Calculated properties

Calculations on La4Ag6O4Se5 [I4/mmm] with r²SCAN yield a unit cell volume (Z = 2) of 771.0 Å³. Calculations on the thallium plutonium fluoride Tl2PuF6 [Immm] with r2SCAN+U yield a unit cell volume of 335.5 Å³ and a number of formula units Z of 2. Calculations on the strontium bismuth iridium oxide SrBi2IrO6 [P21/c] with r²SCAN yield a unit cell volume of 296.2 Å³ and a number of atoms in the cell of 20. With r²SCAN, we obtain for YTh31 [Pm-3m] a unit cell volume (Z = 1) of 1030 Å³. Calculations on rutile MgF2 [P42/mnm] with GGA-PBEsol (remark: doubtful) yield a unit cell volume (Z = 2) of 65.85 Å³. With r2SCAN+D4, we obtain for the niobium selenide Nb5Se2 [I4/mmm] a unit cell volume (Z = 2) of 266.3 Å³ and a volume per atom of 19.02 Å³. Calculations on Ca2AgY intermetallic [P4mm] with mBEEF yield a unit cell volume (4 atoms) of 133.2 Å³. With HSE06, we obtain for the neodymium nickel boride Nd3Ni13B2 [P6/mmm] a unit cell volume of 238.1 Å³, a number of formula units Z of 1 and a volume per atom of 13.23 Å³. With r²SCAN, we obtain for Li2Fe3Al3Zr2Ti2O18 [P321] a unit cell volume (Z = 1) of 310.2 Å³. Calculations on the tin selenide SnSe2 [Fd-3m] with rVV10 yield a unit cell volume of 1352 Å³ and a number of atoms in the cell of 48. With GGA-PBEsol, we obtain for Ti3W3Ru7 [R3m] a unit cell volume (hexagonal axes, 39 atoms) of 576.1 Å³. Calculations on the strontium aluminum phosphide SrAl2P2 [P63/mmc] with r²SCAN yield a unit cell volume (Z = 2) of 227.7 Å³. With r²SCAN, we obtain for LaNiSi3 [I4mm] a unit cell volume (10 atoms) of 169.5 Å³ and a volume per atom of 16.95 Å³. Calculations on the ytterbium cobalt hydride Yb3Co2H12 [P-3m1] with r²SCAN yield a unit cell volume of 147.2 Å³ and a number of formula units Z of 1. Calculations on Eu3Co5Ni3Zn4 [P63mc] with PBE+U yield a unit cell volume of 492.3 Å³, a number of atoms in the cell of 30 and a volume per atom of 16.41 Å³. Calculations on Cu6Pd2Sn3 intermetallic [C2/m] with r2SCAN+rVV10 yield a unit cell volume (22 atoms) of 321.9 Å³ and a volume per atom of 14.63 Å³. With LDA, we obtain for the tungsten molybdenum telluride WMoTe4 [P-6m2] a unit cell volume of 142.9 Å³ and a number of atoms in the cell of 6. With LDA, we obtain for MgSiO3 [C2/m] a unit cell volume (Z = 4) of 179.1 Å³ and a volume per atom of 8.954 Å³. With r2SCAN+D4, we obtain for AgC4N3 [Ima2] a unit cell volume of 481.6 Å³ and a number of atoms in the cell of 32. Calculations on MgMnCoPt [P42/mmc] with r²SCAN (remark: doubtful) yield a unit cell volume (Z = 2) of 114.5 Å³ and a volume per atom of 14.32 Å³. Calculations on CdCr2B2O7 [Pmn21] with PBE+U yield a unit cell volume (24 atoms) of 247.4 Å³. With r²SCAN, we obtain for Ir2SiO6 [P21] a unit cell volume of 783.4 Å³ and a number of formula units Z of 8. With r²SCAN, we obtain for Sr5Se4Te [I4/m] a unit cell volume (20 atoms) of 644.9 Å³. Calculations on the beryllium oxide BeO2 [Pa-3] with r²SCAN yield a unit cell volume of 78.17 Å³ and a number of atoms in the cell of 12. With r2SCAN+D3(BJ)-ATM, we obtain for the scandium niobium oxide ScNbO4 [C2/m] a unit cell volume (24 atoms) of 327.3 Å³. With r2SCAN+U+rVV10, we obtain for Cs2MnBr4 [Pnma] a unit cell volume of 1066 Å³, a number of formula units Z of 4 and a volume per atom of 38.07 Å³. Calculations on B1 YN with SevenNet-l3i5 (machine-learned potential) yield a unit cell volume (Z = 4) of 119.2 Å³. Calculations on the cobalt palladium selenide Co2PdSe4 [C2/m] with r²SCAN yield a unit cell volume of 248.1 Å³ and a number of atoms in the cell of 14. Calculations on PtInSi [F-43m] with LDA yield a unit cell volume of 222.0 Å³ and a number of atoms in the cell of 12. With r2SCAN+rVV10, we obtain for the cesium yttrium gallium bromide Cs2YGaBr6 [Fm-3m] a unit cell volume of 1498 Å³, a number of atoms in the cell of 40 and a volume per atom of 37.46 Å³. With SevenNet-0 (machine-learned potential), we obtain for the lanthanum nickel silicide LaNiSi [I41md] a unit cell volume of 244.4 Å³, a number of atoms in the cell of 12 and a volume per atom of 20.37 Å³. With SevenNet-l3i5 (machine-learned potential), we obtain for Au2SnCuIn2 intermetallic [P-4m2] a unit cell volume of 138.8 Å³ and a number of formula units Z of 1.